Simulation summary

compound & space group & method & result \\
\hline
Ca₃Cu₃(AsO₄)₄ & C2, monoclinic & r2SCAN+U & unit cell volume (52 atoms) 704.1 Å³ \\
YAlN2 & P3m1 & AM05 & cell volume (4 atoms) 56.65 Å³; volume per atom 14.16 Å³ \\
In2B5P3As4 & R3m & DFT (LDA) & cell volume V (hexagonal axes) 654.7 Å³; number of atoms in the cell 42; volume per atom 15.59 Å³ \\
NiBeP & Pnma, orthorhombic & DFT (r2SCAN) & unit-cell volume 133.1 Å³; number of atoms in the cell 12 \\
V3NbFe2 & P4/mmm & DFT-PBEsol & unit cell volume (6 atoms) 76.55 Å³ \\
Cs2TiTeO6 & Fm-3m & MACE-MPA-0 (machine-learned potential) & unit cell volume 565.6 Å³; number of atoms in the cell 40 \\
Sn₃C₂Si₃ & P3m1, trigonal & DFT (r2SCAN) & unit-cell volume 147.7 Å³; number of formula units Z 1 \\
germanium-IV & - & GFN1-xTB (tight binding) & unit-cell volume (16 atoms) 361.1 Å³ \\
hcp niobium metal & P6₃/mmc, hexagonal & revPBE & unit cell volume 37.85 Å³; number of atoms in the cell 2; volume per atom 18.92 Å³ \\
Lu3Au5 & P-62m & PET-OMAD-S (machine-learned potential) & unit cell volume (Z = 1) 164.8 Å³ \\
SnSi7 & Amm2 & GFN1-xTB (tight binding) & unit cell volume 367.6 Å³; number of atoms in the cell 16 \\
Ca₅YGe₃ & Imm2, orthorhombic & DFT-PBEsol & cell volume (18 atoms) 524.9 Å³; volume per atom 29.16 Å³ \\
Nb₃AlC₂ & P6₃/mmc, hexagonal & DFT (r2SCAN) & unit cell volume (Z = 2) 161.3 Å³ \\
Sc₃B₄Cl & P6̄m2, hexagonal & DFT (r2SCAN) & conventional cell volume (Z = 1) 95.28 Å³ \\
RbKCl₂ & P4/mmm, tetragonal & PET-OMAD-S (machine-learned potential) & cell volume 131.7 Å³; number of formula units Z 1; volume per atom 32.91 Å³ \\
H₆Si₂O & P2₁, monoclinic & r2SCAN+D4 & unit cell volume (18 atoms) 209.7 Å³; volume per atom 11.65 Å³ \\
B2 TiZn & Pm-3m & PET-OMat-S (machine-learned potential) & volume of the conventional unit cell 31.14 Å³; number of formula units Z 1; volume per atom 15.57 Å³ \\
Mg₃ZnTe₄ & P4̄3m, cubic & TPSS & conventional cell volume 263.0 Å³; number of atoms in the cell 8; volume per atom 32.88 Å³ \\
ErMo2SbO9 & C2/c & DFT (r2SCAN) & unit cell volume (104 atoms) 1590 Å³; volume per atom 15.29 Å³ \\
Rh2CuSn & P4/mmm & hybrid DFT (HSE06) & unit cell volume 58.37 Å³; number of formula units Z 1 \\
NiAs-type MoN & P63/mmc & DFT (LDA) & conventional cell volume 38.65 Å³; number of atoms in the cell 4 \\
RbTlSiSeS₂ & C2/m, monoclinic & r2SCAN+rVV10 & conventional cell volume 689.0 Å³; number of formula units Z 4 \\
Au₃NbTe₄ & P4̄3m, cubic & DFT (r2SCAN) & unit cell volume (Z = 1) 247.5 Å³ \\
Hf₂TiCrN₄ & P2/m, monoclinic & DFT-PBEsol & unit cell volume (8 atoms) 80.95 Å³ \\